In2MoO6 (No. 136) | r2SCAN+rVV10 | enthalpy of formation -1.9 eV atom⁻¹
Ge2Te3 (No. 1) | r2SCAN+rVV10 | enthalpy of formation 0.0 eV atom⁻¹
HfSn2S6 (No. 148) | LDA (remark: doubtful: it includes the strain energy of another functional's geometry) | enthalpy of formation -0.8 eV atom⁻¹
Ni2CuGa (No. 119) | r2SCAN | enthalpy of formation -0.2 eV atom⁻¹
Ni4AuCuSn2 (No. 38) | SevenNet-l3i5 (machine-learned potential) | enthalpy of formation -0.1 eV atom⁻¹
huntite-type GdFe3(BO3)4 | rev-vdW-DF2 | enthalpy of formation -2.2 eV atom⁻¹
Ga2Sn (No. 194) | r2SCAN | enthalpy of formation 0.2 eV atom⁻¹
ZrAuZn4 (No. 191) | SevenNet-0 (machine-learned potential) | enthalpy of formation -0.3 eV atom⁻¹